When TaNiGe (space group Pnma) is calculated with r2SCAN meta-GGA, the lowest optical phonon at the zone centre (negative if imaginary) is 70.55 cm⁻¹, the mean linear thermal expansion coefficient at 300 K is 8.346 10⁻⁶/K, the mean Grüneisen parameter at 300 K is 1.945, the heat capacity at constant pressure at 300 K is 71.67 J/(mol K) and the entropy at 298.15 K is 95.64 J/(mol K).

When IrPdSn2 (space group Pmc21) is calculated with r2SCAN meta-GGA, the energy above hull is 0.0 meV/atom, the cohesive energy is 4.83 eV/atom, the states at Fermi level is 0.26 per eV per atom, the unenhanced Sommerfeld coefficient is 2.44 mJ/(mol K²), the density is 11.48 g/cm³ and the formation energy with spin-orbit coupling is -0.373 eV/atom.

When WCrNi (space group Imma) is calculated with PBEsol+DMFT, the electronic heat capacity coefficient γ is 9.471 mJ/(mol K²).

We ran r2SCAN meta-GGA on Ta₃AlN (space group Cmcm) and found that its energy above hull is 74 meV/atom, its cohesive energy is 7.14 eV/atom, its states at Fermi level is 0.42 per eV per atom, its unenhanced Sommerfeld coefficient is 5.00 mJ/(mol K²), its density is 13.44 g/cm³ and its formation energy with spin-orbit coupling is -0.697 eV/atom.

When Zr₃Co₂Cu₃ (space group P-62m) is calculated with r2SCAN meta-GGA, the energy above hull is 116 meV/atom, the cohesive energy is 4.91 eV/atom, the states at Fermi level is 0.76 per eV per atom, the unenhanced Sommerfeld coefficient is 14.40 mJ/(mol K²) and the density is 7.71 g/cm³.

When Ni₃InSnS₂ (space group R-3m) is calculated with r2SCAN meta-GGA, the energy above hull is 0.0 meV/atom, the cohesive energy is 4.09 eV/atom, the states at Fermi level is 0.43 per eV per atom, the unenhanced Sommerfeld coefficient is 7.07 mJ/(mol K²), the density is 7.01 g/cm³ and the formation energy with spin-orbit coupling is -0.446 eV/atom.

We ran r2SCAN meta-GGA on EuCu₄Ga (space group Cmmm) and found that its energy above hull is 0.0 meV/atom, its cohesive energy is 3.65 eV/atom, its states at Fermi level is 0.59 per eV per atom, its unenhanced Sommerfeld coefficient is 8.28 mJ/(mol K²) and its density is 8.40 g/cm³.

We ran r²SCAN, quasi-harmonic to first order, at constant pressure, with the electrons' part, if any on YTh4N5 (space group R-3m) and found that its heat capacity at constant pressure at 300 K by r2SCAN is 227 J/(mol K).

We ran r2SCAN meta-GGA on V2CrRh9 (space group P4/mmm) and found that its energy above hull is 14 meV/atom, its cohesive energy is 5.47 eV/atom, its states at Fermi level is 0.80 per eV per atom, its unenhanced Sommerfeld coefficient is 22.4 mJ/(mol K²) and its density is 11.09 g/cm³.

We ran r2SCAN meta-GGA on NiPt₅Al₂ (space group Pbam) and found that its energy above hull is 9 meV/atom, its cohesive energy is 5.74 eV/atom, its states at Fermi level is 0.45 per eV per atom, its unenhanced Sommerfeld coefficient is 8.48 mJ/(mol K²), its density is 15.93 g/cm³ and its formation energy with spin-orbit coupling is -0.690 eV/atom.

We ran r²SCAN+rVV10 on Sr₂Au (space group C2/m) and found that its energy above hull is 19 meV/atom, its cohesive energy is 3.11 eV/atom, its states at Fermi level is 0.77 per eV per atom, its unenhanced Sommerfeld coefficient is 5.46 mJ/(mol K²), its density is 5.50 g/cm³ and its formation energy with spin-orbit coupling is -0.542 eV/atom.

We ran r2SCAN meta-GGA on Hf₄ZnGa₁₀Al (space group P4mm) and found that its energy above hull is 24 meV/atom, its cohesive energy is 4.08 eV/atom, its states at Fermi level is 0.21 per eV per atom, its unenhanced Sommerfeld coefficient is 8.2 mJ/(mol K²), its density is 9.39 g/cm³ and its formation energy with spin-orbit coupling is -0.397 eV/atom.

When hcp In (space group P63/mmc) is calculated with DFT (PBEsol), the lowest optical phonon at the zone centre (negative if imaginary) is 24.49 cm⁻¹, the mean linear thermal expansion coefficient at 300 K is 28.38 10⁻⁶/K, the mean Grüneisen parameter at 300 K is 2.279, the heat capacity at constant pressure at 300 K is 26.50 J/(mol K) and the entropy at 298.15 K is 58.45 J/(mol K). As measured, In (A6 (tetragonal), I4/mmm) has a standard entropy of 58.07 J/(mol K) (298 K). As measured, In (I4/mmm) has a Grüneisen parameter of 2.37 and a heat capacity of 26.4 J/(mol K) (273 to 373 K, mean over 0-100 C). As measured, In (tetragonal, I4/mmm) has a linear thermal expansion coefficient of 33 10⁻⁶/K.

When Ti₅Al₃ (space group Cmmm) is calculated with r2SCAN meta-GGA, the energy above hull is 43 meV/atom, the cohesive energy is 4.60 eV/atom, the states at Fermi level is 0.69 per eV per atom, the unenhanced Sommerfeld coefficient is 13.04 mJ/(mol K²) and the density is 4.06 g/cm³.

When Na₂CePaTe₄ (space group P2/m) is calculated with r²SCAN+rVV10, the energy above hull is 21 meV/atom, the cohesive energy is 4.24 eV/atom, the states at Fermi level is 0.26 per eV per atom, the unenhanced Sommerfeld coefficient is 4.88 mJ/(mol K²), the density is 5.89 g/cm³ and the formation energy with spin-orbit coupling is -1.292 eV/atom.

When Mg₄In₄Ga (space group I4/mmm) is calculated with r2SCAN meta-GGA, the energy above hull is 56 meV/atom, the cohesive energy is 2.22 eV/atom, the states at Fermi level is 0.36 per eV per atom, the unenhanced Sommerfeld coefficient is 7.65 mJ/(mol K²) and the density is 5.16 g/cm³.

When NaTl₂U₃Se₈ (space group R3m) is calculated with r²SCAN+rVV10, the energy above hull is 81 meV/atom, the cohesive energy is 4.43 eV/atom, the states at Fermi level is 0.13 per eV per atom, the unenhanced Sommerfeld coefficient is 4.3 mJ/(mol K²), the density is 6.34 g/cm³ and the formation energy with spin-orbit coupling is -1.177 eV/atom.

When TiAu4 (space group I4/m) is calculated with r2SCAN meta-GGA, the vibrational entropy (50 K) is 35.0 J/(mol K), the vibrational entropy (100 K) is 91.0 J/(mol K), the vibrational entropy (200 K) is 166.5 J/(mol K), the vibrational entropy (298 K) is 214.0 J/(mol K), the vibrational entropy (600 K) is 299.5 J/(mol K) and the vibrational entropy (1000 K) is 363.0 J/(mol K).

When MoRhPt (space group I4mm) is calculated with PBEsol+DMFT, the electronic heat capacity coefficient γ is 6.075 mJ/(mol K²).

We ran r2SCAN meta-GGA on Cs₂Li₂SiO₄ (space group P-1) and found that its isochoric heat capacity (50 K) is 46.8 J/(mol K), its isochoric heat capacity (100 K) is 84.6 J/(mol K), its isochoric heat capacity (200 K) is 136.8 J/(mol K), its isochoric heat capacity (298 K) is 168.3 J/(mol K), its isochoric heat capacity (600 K) is 205.2 J/(mol K) and its isochoric heat capacity (1000 K) is 216.9 J/(mol K).

When ScNi2Ge (space group P63/mmc) is calculated with r2SCAN meta-GGA, the energy above hull is 27 meV/atom, the cohesive energy is 4.94 eV/atom, the states at Fermi level is 0.51 per eV per atom, the unenhanced Sommerfeld coefficient is 4.76 mJ/(mol K²) and the density is 6.91 g/cm³.

We ran PBEsol+DMFT on MgRuCo₂C (space group P4/mmm) (ε_biax = +3% in the (001) plane, all other strains zero) and found that its electronic heat capacity coefficient γ is 43.985 mJ/(mol K²).

We ran r2SCAN meta-GGA on Ba₃Ag₃Ga₈ (space group Immm) and found that its energy above hull is 83 meV/atom, its cohesive energy is 3.03 eV/atom, its states at Fermi level is 0.40 per eV per atom, its unenhanced Sommerfeld coefficient is 13.2 mJ/(mol K²) and its density is 6.70 g/cm³.

When scandium(III) sulfide (Sc2S3) (space group C2/m) is calculated with r2SCAN meta-GGA, the lowest optical phonon at the zone centre (negative if imaginary) is 128.1 cm⁻¹, the mean linear thermal expansion coefficient at 300 K is 10.50 10⁻⁶/K, the mean Grüneisen parameter at 300 K is 1.119, the heat capacity at constant pressure at 300 K is 112.95 J/(mol K) and the entropy at 298.15 K is 126.60 J/(mol K). When Sc2S3 (Fddd) is measured, the standard entropy is 29.5 cal/(mol K) (298 K).

We ran r²SCAN+rVV10 on SrCuScTe2Se (space group Cmcm) and found that its vibrational entropy (50 K) is 34.2 J/(mol K), its vibrational entropy (100 K) is 97.2 J/(mol K), its vibrational entropy (200 K) is 186.6 J/(mol K), its vibrational entropy (298 K) is 243.6 J/(mol K), its vibrational entropy (600 K) is 346.2 J/(mol K) and its vibrational entropy (1000 K) is 422.4 J/(mol K).

We ran r2SCAN meta-GGA on LaZnSn (space group P6₃/mmc) and found that its energy above hull is 0.0 meV/atom, its cohesive energy is 3.66 eV/atom, its states at Fermi level is 0.15 per eV per atom, its unenhanced Sommerfeld coefficient is 1.05 mJ/(mol K²), its density is 6.80 g/cm³ and its formation energy with spin-orbit coupling is -0.772 eV/atom.

When H₀.₃₂N₀.₃₁Si₀.₃B₀.₀₇ glass (mass density 2.419 g cm⁻³) is calculated with r²SCAN+rVV10 (remark: a learned potential made the glass), the vibrational entropy at 300 K is 1.061 k_B per atom and the zero-point energy is 152 meV/atom.

We ran r2SCAN meta-GGA on Zr₅Co₂Ge (space group I4/mcm) and found that its energy above hull is 123 meV/atom, its cohesive energy is 5.56 eV/atom, its states at Fermi level is 0.98 per eV per atom, its unenhanced Sommerfeld coefficient is 18.56 mJ/(mol K²) and its density is 7.19 g/cm³.

When Au₅Si (space group Cm) is calculated with r2SCAN meta-GGA, the energy above hull is 89 meV/atom, the cohesive energy is 3.56 eV/atom, the states at Fermi level is 0.25 per eV per atom, the unenhanced Sommerfeld coefficient is 3.48 mJ/(mol K²), the density is 15.94 g/cm³ and the formation energy with spin-orbit coupling is 0.070 eV/atom.

When BaY2MnS5 (space group I4/mcm) is calculated with r2SCAN meta-GGA, the vibrational entropy (50 K) is 34.2 J/(mol K), the vibrational entropy (100 K) is 107.1 J/(mol K), the vibrational entropy (200 K) is 224.1 J/(mol K), the vibrational entropy (298 K) is 304.2 J/(mol K), the vibrational entropy (600 K) is 455.4 J/(mol K) and the vibrational entropy (1000 K) is 568.8 J/(mol K).

We ran r2SCAN meta-GGA on RbCo₂As₂ (space group I4/mmm) and found that its energy above hull is 0.0 meV/atom, its cohesive energy is 3.55 eV/atom, its states at Fermi level is 0.36 per eV per atom, its unenhanced Sommerfeld coefficient is 4.20 mJ/(mol K²) and its density is 5.81 g/cm³.

When Cu₂Be₂GeO₅ (space group Ibam) is calculated with PET-MAD, harmonic, on a structure that the potential relaxed and DFT didn't, the ratio of the lowest phonon gap's upper edge to its lower (1 if there is no gap) by a learned potential is 1, the zero-point energy by a learned potential is 84.5 meV per atom and the vibrational entropy at 298 K by a learned potential is 165 J/(mol K).